PtAu14Zn in Amm2 by r²SCAN → E_hull 42 meV per atom, cohesive energy 3.48 eV/atom, Fermi-level density of states 0.21 per eV per atom, unenhanced Sommerfeld coefficient γ 7.8 mJ/(mol K²), ρ 18.23 g/cm3, E_form (SOC) -0.038 eV/atom
BaSr3Mg2 in P4mm by r²SCAN → E_hull 31 meV per atom, cohesive energy 1.84 eV/atom, Fermi-level density of states 0.94 per eV per atom, unenhanced Sommerfeld coefficient γ 13.20 mJ/(mol K²), ρ 2.75 g/cm3
BaCaGa4O8 in Imm2 by r²SCAN → 50 K vibrational entropy 25 J/(mol K), 100 K vibrational entropy 87 J/(mol K), 200 K vibrational entropy 206 J/(mol K), 298 K vibrational entropy 304 J/(mol K), 600 K vibrational entropy 514 J/(mol K), 1000 K vibrational entropy 683 J/(mol K)
MgSc3C in Pm-3m by r²SCAN → lowest zone-centre optic mode frequency (negative when imaginary) 184.7 cm-1, mean linear thermal expansivity at room temperature 7.688 ×10⁻⁶ K⁻¹, heat-capacity-weighted average of the mode Grüneisen parameters at room temperature 1.071, heat capacity at room temperature under constant pressure 114.00 J/(mol K), entropy at 298.15 K 127.40 J/(mol K)
La2Cu2SnSi in P-6m2 by r²SCAN → E_hull 30 meV per atom, cohesive energy 4.57 eV/atom, Fermi-level density of states 0.38 per eV per atom, unenhanced Sommerfeld coefficient γ 5.40 mJ/(mol K²), ρ 6.51 g/cm3, E_form (SOC) -0.640 eV/atom
RhAsO4 in Cmmm by r²SCAN → E_hull 36 meV per atom, cohesive energy 4.36 eV/atom, Fermi-level density of states 0.08 per eV per atom, unenhanced Sommerfeld coefficient γ 1.08 mJ/(mol K²), ρ 6.75 g/cm3
TbPdSn in Pnma by r²SCAN (remark: 4f levels left out) → E_hull 7 meV per atom, Fermi-level density of states 0.45 per eV per atom, unenhanced Sommerfeld coefficient γ 3.18 mJ/(mol K²), ρ 9.62 g/cm3, E_form (SOC) -0.987 eV/atom
BaMg2Si2O7 in C2/c by r2SCAN, quasi-harmonic to first order, at constant pressure, with the electrons' part, if any → constant-pressure heat capacity Cp at room temperature computed with the r2SCAN functional 208 J/(mol K)
AgPN2 in I-42d, temperature: 300 by PET-OMAD, anharmonic (SCPH), at 300 K, on a structure that the potential relaxed and DFT didn't → equilibrium volume at room temperature (SCPH, MLIP) 11.03 Å^3/atom, lattice vibrational entropy at room temperature (SCPH, ML force field) 75.2 J/(mol K)
VMoSi in P-62m by r²SCAN → E_hull 97 meV per atom, cohesive energy 5.42 eV/atom, Fermi-level density of states 0.31 per eV per atom, unenhanced Sommerfeld coefficient γ 2.16 mJ/(mol K²), ρ 7.08 g/cm3
Y2NiZn7 in P-4m2 by r²SCAN → E_hull 65 meV per atom, cohesive energy 2.65 eV/atom, Fermi-level density of states 0.56 per eV per atom, unenhanced Sommerfeld coefficient γ 13.1 mJ/(mol K²), ρ 6.70 g/cm3
Hf2Zr3Rh3 in Immm by r²SCAN → E_hull 100 meV per atom, cohesive energy 6.37 eV/atom, Fermi-level density of states 0.90 per eV per atom, unenhanced Sommerfeld coefficient γ 16.88 mJ/(mol K²), ρ 10.46 g/cm3, E_form (SOC) -0.603 eV/atom
Nb2S in P4/nmm by r2SCAN+rVV10 → E_hull 33 meV per atom, cohesive energy 6.33 eV/atom, Fermi-level density of states 0.68 per eV per atom, unenhanced Sommerfeld coefficient γ 4.80 mJ/(mol K²), ρ 7.03 g/cm3
Cu3Au-type TiIr3, 2 GPa by PBEsol+DMFT → Sommerfeld parameter γ 6.892 mJ/(mol K²)
Ra2NdPtO6 in Fm-3m by r²SCAN → E_hull 0.0 meV per atom, Fermi-level density of states 0.57 per eV per atom, unenhanced Sommerfeld coefficient γ 13.5 mJ/(mol K²), ρ 9.26 g/cm3, net non-4f magnetic moment 1 μB per formula unit
Nb3Al5 in Cmmm by PET-OMAD-S (machine-learned potential) → lowest zone-centre optic mode frequency (negative when imaginary) 116.0 cm-1, mean linear thermal expansivity at room temperature 9.469 ×10⁻⁶ K⁻¹, heat-capacity-weighted average of the mode Grüneisen parameters at room temperature 1.583, heat capacity at room temperature under constant pressure 181.68 J/(mol K), entropy at 298.15 K 203.92 J/(mol K)
Pd2P2O7 (palladium pyrophosphate) in C2/c by r²SCAN → heat capacity at constant volume (50 K) 31 J/(mol K), heat capacity at constant volume (100 K) 75 J/(mol K), heat capacity at constant volume (200 K) 138 J/(mol K), heat capacity at constant volume (298 K) 179 J/(mol K), heat capacity at constant volume (600 K) 238 J/(mol K), heat capacity at constant volume (1000 K) 258 J/(mol K)
Fe90Nb5Ta5 metallic glass by r²SCAN (remark: a learned potential made the glass; some cells are partly ordered) → phonon entropy Sph (T = 300 K) 3.60 k_B per atom, phonon zero-point energy 36.4 meV per atom
a-(Al2O3)0.383(HfO2)0.582(Ta2O5)0.035 by r2SCAN+rVV10 (remark: a learned potential made the glass) → phonon entropy Sph (T = 300 K) 2.02 k_B per atom, phonon zero-point energy 79.5 meV per atom
CaPd4In2Ga in R-3m by r²SCAN → E_hull 75 meV per atom, cohesive energy 3.91 eV/atom, Fermi-level density of states 0.33 per eV per atom, unenhanced Sommerfeld coefficient γ 6.16 mJ/(mol K²), ρ 8.81 g/cm3
LiGeNbO5 in Pnma by r²SCAN → heat capacity at constant volume (50 K) 20.8 J/(mol K), heat capacity at constant volume (100 K) 60.8 J/(mol K), heat capacity at constant volume (200 K) 116.0 J/(mol K), heat capacity at constant volume (298 K) 146.4 J/(mol K), heat capacity at constant volume (600 K) 181.6 J/(mol K), heat capacity at constant volume (1000 K) 192.8 J/(mol K)
Hf2Ti2O in P-3m1 by PBEsol+DMFT → Sommerfeld parameter γ 12.945 mJ/(mol K²)
a-(SnO2)0.798(WO3)0.138(In2O3)0.064 by r2SCAN+rVV10 (remark: a learned potential made the glass) → phonon entropy Sph (T = 300 K) 2.41 k_B per atom, phonon zero-point energy 69.3 meV per atom
Pt5ZnP in P4/mmm by r²SCAN → E_hull 0.0 meV per atom, cohesive energy 5.22 eV/atom, Fermi-level density of states 0.40 per eV per atom, unenhanced Sommerfeld coefficient γ 6.58 mJ/(mol K²), ρ 16.96 g/cm3, E_form (SOC) -0.431 eV/atom
Y2Co2Zn in Immm by r²SCAN → E_hull 55 meV per atom, cohesive energy 4.01 eV/atom, Fermi-level density of states 0.56 per eV per atom, unenhanced Sommerfeld coefficient γ 6.65 mJ/(mol K²), ρ 6.44 g/cm3
La8RuZn2 in C2/m by r²SCAN → E_hull 60 meV per atom, cohesive energy 3.88 eV/atom, Fermi-level density of states 1.10 per eV per atom, unenhanced Sommerfeld coefficient γ 28.6 mJ/(mol K²), ρ 6.55 g/cm3
V2C (divanadium carbide) in P-3m1 by PBEsol+DMFT → Sommerfeld parameter γ 3.111 mJ/(mol K²); vs experiment: VC0.5 (alloy, orthorhombic, Pbcn): Sommerfeld coefficient = 2.27 mJ/(mol K²)
Zr5ZnAl3 in P63/mcm by r²SCAN → E_hull 35 meV per atom, cohesive energy 4.96 eV/atom, Fermi-level density of states 0.68 per eV per atom, unenhanced Sommerfeld coefficient γ 14.49 mJ/(mol K²), ρ 5.62 g/cm3
Gd2CuO4 (gadolinium cuprate) in I4/mmm, -2.4% strain applied along the [100] axis by PBEsol+DMFT → Sommerfeld parameter γ 3.451 mJ/(mol K²)
Ni2Se in Cmcm by r2SCAN+rVV10, harmonic → edge wavenumber ratio ν_high/ν_low for the first gap in the r2SCAN lattice vibration spectrum (1 in the absence of a gap) 1, r2SCAN-calculated energy of zero-point motion 35.2 meV per atom, r²SCAN-calculated S_vib at 298 K 91.2 J/(mol K)
Y3CoInS7 in P63 by PBEsol+DMFT (remark: doubtful: the run may have ended in a false, metastable or unconverged electronic or spin state) → Sommerfeld parameter γ 49.15 mJ/(mol K²)
VRhCoNi in Pmmm by PBEsol+DMFT → Sommerfeld parameter γ 19.156 mJ/(mol K²)